Computed values

With OFR2, we obtain for an aluminum-for-cobalt substitution (AlCo) in cubic Laves phase Co2Ta (1 in every 16 substituted) a density of states within about 0.4 eV of the Fermi energy of 1.383 states/eV per atom, a spin polarization P close to the Fermi level of -10.31 %, a net magnetic moment of the simulation cell (spin only) of 3.263 μB and a maximum site-projected spin moment of 0.326 μB.

Calculations on MnAu4 in C2/m with PBEsol (remark: not the ground state) yield a density of states within about 0.4 eV of the Fermi energy of 0.389 states/eV per atom, a highest phonon frequency at q = 0 for the cell used in the calculation of 173.0 cm⁻¹ and a maximum site-projected spin moment of 4.046 μB. Experiment gives MnAu4 (I4/m) an ordered moment of 4.15 μB (for Mn, ordered alloy).

With WC, we obtain for Sn7BeRu4 in Cm (close dopant pair) a density of states within about 0.4 eV of the Fermi energy of 0.604 states/eV per atom.

Calculations on Mo2W2NbTa2 in Amm2 with HSE06 yield a density of states within about 0.4 eV of the Fermi energy of 0.522 states/eV per atom and a mixing enthalpy with respect to Fmmm Ta3W2Mo2 and Fmmm Nb3W2Mo2 of -0.148 meV/atom.

Calculations on Bi3Ag4Mg4Sb in I4mm with WC yield a density of states within about 0.4 eV of the Fermi energy of 0.219 states/eV per atom.

With PBEsol, we obtain for an aluminum-for-zinc substitution (AlZn) in ZnCuNiSr in R3m (1 in every 8 substituted) a density of states within about 0.4 eV of the Fermi energy of 0.506 states/eV per atom.

With PBEsol, we obtain for an oxygen-for-nitrogen substitution (ON) (site 3 of 8) in ordered Ta0.5Nb0.5N in P3m1 (12.5% O doping) a density of states within about 0.4 eV of the Fermi energy of 0.280 states/eV per atom.

With PBEsol, we obtain for ZrIrGa2 in Cmcm a density of states within about 0.4 eV of the Fermi energy of 0.452 states/eV per atom.

Calculations on Cu2CoLa6Ba3 in P-31m (P-31m chemical order, 67% hetero-pairs) with HSE06 yield a density of states within about 0.4 eV of the Fermi energy of 1.305 states/eV per atom.

With LDA, we obtain for Ag2Pt3CoSc2 in Fmmm a density of states within about 0.4 eV of the Fermi energy of 0.583 states/eV per atom, a spin polarization P close to the Fermi level of -56.54 % and a maximum site-projected spin moment of 0.712 μB.

With PBEsol+D3(BJ), we obtain for In8N5As3 in P3m1 a density of states within about 0.4 eV of the Fermi energy of 0.108 states/eV per atom.

With r²SCAN+SOC, we obtain for a silicon-for-aluminum substitution (SiAl) in AlAg7 in Fm-3m (1 in every 4 substituted) a density of states within about 0.4 eV of the Fermi energy of 0.232 states/eV per atom.